DFT results

crystal	theory	remark	phonon entropy S$_{ph}$ (T = 300 K) [k_B per atom]	zero-point energy [meV atom⁻¹]
a-Sn$_{0.74}$In$_{0.19}$Si$_{0.07}$O$_{1.91}$	r2SCAN+rVV10	a learned potential made the glass	2.36	70.2
amorphous Hf58Mg42 oxide	r2SCAN+rVV10	a learned potential made the glass	2.31	68.7
amorphous aluminum yttrium hafnium oxynitride (Y/(Al+Y+Hf) = 0.32, Hf/(Al+Y+Hf) = 0.26, N/(N+O) = 0.35)	r2SCAN+rVV10	a learned potential made the glass	2.18	74.5
a-Hf$_{0.75}$Si$_{0.25}$O$_2$	r2SCAN+rVV10	a learned potential made the glass	2.25	76.7
a-Ta$_{0.55}$Ba$_{0.19}$Ge$_{0.15}$Si$_{0.11}$O$_{2.08}$	r2SCAN+rVV10	a learned potential made the glass	2.55	72.8
amorphous hafnium zirconium oxynitride (Zr/(Hf+Zr) = 0.21, N/(N+O) = 0.07)	r2SCAN+rVV10	a learned potential made the glass	2.44	67.5
amorphous Ni34Zr25Ti24P17	r2SCAN meta-GGA	a learned potential made the glass	3.66	36.5
a-Co$_{0.89}$P$_{0.11}$	r2SCAN meta-GGA	a learned potential made the glass; some cells are partly ordered	3.50	38.1